Simulation summary

## Ti0.48Zr0.29Si0.23O2 glass
r2SCAN+rVV10 results
remark: a learned potential made the glass
phonon entropy Sph (T = 300 K): 2.06 k_B per atom
zero-point energy per atom: 79.8 meV/atom

## SiOxNy glass (O:N = 71:29)
r2SCAN+rVV10 results
remark: a learned potential made the glass; the cells have voids
phonon entropy Sph (T = 300 K): 1.52 k_B per atom
zero-point energy per atom: 107 meV/atom

## amorphous Si95Mg5 oxynitride with 13% N
r2SCAN+rVV10 results
remark: a learned potential made the glass; the cells have voids
phonon entropy Sph (T = 300 K): 1.60 k_B per atom
zero-point energy per atom: 105 meV/atom

## Sb25Se54Te21 glass
r2SCAN+rVV10 results
remark: a learned potential made the glass
phonon entropy Sph (T = 300 K): 5.60 k_B per atom
zero-point energy per atom: 20.5 meV/atom

## glassy Co50Fe21Nb12Ti17
r2SCAN results
remark: a learned potential made the glass; some cells are partly ordered
phonon entropy Sph (T = 300 K): 3.72 k_B per atom
zero-point energy per atom: 34.4 meV/atom

## Ti0.79Ta0.21O2.105 glass
r2SCAN+rVV10 results
remark: a learned potential made the glass
phonon entropy Sph (T = 300 K): 2.12 k_B per atom
zero-point energy per atom: 74.1 meV/atom

## Zn0.67Ga0.33O1.165 glass
r2SCAN+rVV10 results
remark: a learned potential made the glass
phonon entropy Sph (T = 300 K): 2.66 k_B per atom
zero-point energy per atom: 62.5 meV/atom

## Ge24Sb13Te63 glass
r2SCAN+rVV10 results
remark: a learned potential made the glass
phonon entropy Sph (T = 300 K): 5.82 k_B per atom
zero-point energy per atom: 18.8 meV/atom

## SiBOxNy glass (Si:B = 94:6, O:N = 18:82)
r2SCAN+rVV10 results
remark: a learned potential made the glass
phonon entropy Sph (T = 300 K): 1.21 k_B per atom
zero-point energy per atom: 112 meV/atom

## glassy B26Co53Fe21
r2SCAN results
remark: a learned potential made the glass
phonon entropy Sph (T = 300 K): 2.86 k_B per atom
zero-point energy per atom: 52.3 meV/atom

## Ge17S28Se55 glass
r2SCAN+rVV10 results
remark: a learned potential made the glass
phonon entropy Sph (T = 300 K): 4.62 k_B per atom
zero-point energy per atom: 32.3 meV/atom

## Al0.54Y0.31Si0.15O1.575 glass
r2SCAN+rVV10 results
remark: a learned potential made the glass
phonon entropy Sph (T = 300 K): 1.91 k_B per atom
zero-point energy per atom: 84.1 meV/atom

## Si–H glass (92 at.% Si and 8 at.% H, 2.414 g/cm3)
r2SCAN+rVV10 results
remark: a learned potential made the glass
phonon entropy Sph (T = 300 K): 2.36 k_B per atom
zero-point energy per atom: 70.9 meV/atom

## W0.5B0.4Si0.1 glass
r2SCAN results
remark: a learned potential made the glass
phonon entropy Sph (T = 300 K): 2.83 k_B per atom
zero-point energy per atom: 61.0 meV/atom

## Si0.91Sr0.09O1.91 glass
r2SCAN+rVV10 results
remark: a learned potential made the glass
phonon entropy Sph (T = 300 K): 1.79 k_B per atom
zero-point energy per atom: 101 meV/atom

## Sn0.62Zn0.38O1.62 glass
r2SCAN+rVV10 results
remark: a learned potential made the glass
phonon entropy Sph (T = 300 K): 2.53 k_B per atom
zero-point energy per atom: 65.3 meV/atom

## amorphous Zn78In14Sn8 oxide
r2SCAN+rVV10 results
remark: a learned potential made the glass
phonon entropy Sph (T = 300 K): 2.80 k_B per atom
zero-point energy per atom: 58.5 meV/atom

## amorphous Si75B25 oxide
r2SCAN+rVV10 results
remark: a learned potential made the glass; the cells have voids
phonon entropy Sph (T = 300 K): 1.67 k_B per atom
zero-point energy per atom: 111 meV/atom

## Si–C–N–H glass (24 at.% Si, 31 at.% C, 28 at.% N and 17 at.% H, 2.571 g/cm3)
r2SCAN+rVV10 results
remark: a learned potential made the glass
phonon entropy Sph (T = 300 K): 0.995 k_B per atom
zero-point energy per atom: 156 meV/atom

## Al0.49Zr0.2K0.17B0.14O1.43 glass
r2SCAN+rVV10 results
remark: a learned potential made the glass
phonon entropy Sph (T = 300 K): 2.08 k_B per atom
zero-point energy per atom: 85.3 meV/atom

## amorphous Fe68B12Ni12C8
r2SCAN results
remark: a learned potential made the glass
phonon entropy Sph (T = 300 K): 3.07 k_B per atom
zero-point energy per atom: 47.6 meV/atom

## Al0.5Y0.5O1.5 glass
r2SCAN+rVV10 results
remark: a learned potential made the glass
phonon entropy Sph (T = 300 K): 2.12 k_B per atom
zero-point energy per atom: 75.1 meV/atom

## amorphous Sn67Ga19Zn14 oxide
r2SCAN+rVV10 results
remark: a learned potential made the glass
phonon entropy Sph (T = 300 K): 2.38 k_B per atom
zero-point energy per atom: 68.2 meV/atom

## amorphous Hf84Mg16 oxide
r2SCAN+rVV10 results
remark: a learned potential made the glass
phonon entropy Sph (T = 300 K): 2.41 k_B per atom
zero-point energy per atom: 67.9 meV/atom